Task: estimate the r2SCAN+U result for AgFe3O6 (#162).
Answer: cell volume (Z = 1) 121.6 Å³ and volume per atom 12.16 Å³

Task: estimate the PBEsol result for In2Al5Sb6As (#160).
Answer: cell volume (hexagonal axes, 42 atoms) 1254 Å³

Task: estimate the PBEsol result for TaPt2Se4STe (#8).
Answer: cell volume (18 atoms) 385.1 Å³ and volume per atom 21.40 Å³

Task: estimate the r²SCAN result for VFe2B2 (#38).
Answer: cell volume (Z = 2) 92.00 Å³